Computed values

r2SCAN+U gives tetragonal CsWF$_{4}$ (space group P4/mmm) a cell volume V of 117.1 Å³, a number of atoms in the cell of 6 and a volume per atom of 19.51 Å³. r2SCAN meta-GGA predicts that Ba6SeSTe4 (space group C2/m) has a cell volume V (24 atoms) of 978.8 Å³. r2SCAN+rVV10 predicts that Ni2HfZrS6 (space group P3m1) has a cell volume V of 380.8 Å³, a number of atoms in the cell of 20 and a volume per atom of 19.04 Å³. GFN1-xTB (tight binding) gives orthorhombic Al$_{4}$NP$_{2}$As (space group Amm2) a cell volume V (16 atoms) of 306.8 Å³ and a volume per atom of 19.17 Å³. r2SCAN meta-GGA predicts that hexagonal Hf$_{4}$AuHgC$_{2}$ (space group P-6m2) has a cell volume V of 133.7 Å³, a number of atoms in the cell of 8 and a volume per atom of 16.71 Å³. r2SCAN+D4 gives rhombohedral Bi$_{2}$TeS$_{2}$ (space group R3m) a cell volume V (hexagonal axes, 15 atoms) of 435.6 Å³. PBE+D3(BJ) gives hexagonal HfSe$_{2}$ (space group P6$_{3}$/mmc) a cell volume V of 145.0 Å³, a number of atoms in the cell of 6 and a volume per atom of 24.17 Å³. PET-MAD-S 1.6 (machine-learned potential) gives BaCa6 (space group R-3) a cell volume V (hexagonal axes) of 953.8 Å³ and a number of formula units Z of 3. PET-OMat-S+D3(BJ) (machine-learned potential) predicts that triclinic C$_{12}$H$_{12}$Cl$_{4}$N$_{2}$Pt (space group P-1) has a cell volume V of 353.7 Å³, a number of atoms in the cell of 31 and a volume per atom of 11.41 Å³. MS-B86bl gives Nb2O5 (space group C2/m) (remark: doubtful: it relaxed to a cell whose proportions differ from the given one's by over 8%) a cell volume V (14 atoms) of 256.1 Å³. r2SCAN meta-GGA predicts that LiMgNb3O9 (space group P3c1) has a cell volume V of 324.0 Å³, a number of formula units Z of 2 and a volume per atom of 11.57 Å³. r2SCAN+rVV10 gives monoclinic SbPO$_{4}$ (space group P2$_{1}$/m) a cell volume V of 161.4 Å³, a number of formula units Z of 2 and a volume per atom of 13.45 Å³. r2SCAN+U predicts that monoclinic EuVSi$_{2}$O$_{7}$ (space group C2) has a cell volume V of 258.1 Å³ and a number of formula units Z of 2. DFT-LDA gives tetragonal Ti$_{8}$Co$_{3}$Ag (space group P4/mmm) (remark: doubtful) a cell volume V (12 atoms) of 167.7 Å³. r2SCAN meta-GGA gives tetragonal SrWO$_{4}$ (space group P4/nbm) a cell volume V (12 atoms) of 174.7 Å³ and a volume per atom of 14.56 Å³. PW91 predicts that rock-salt ZrN (space group Fm-3m) has a cell volume V (8 atoms) of 97.57 Å³.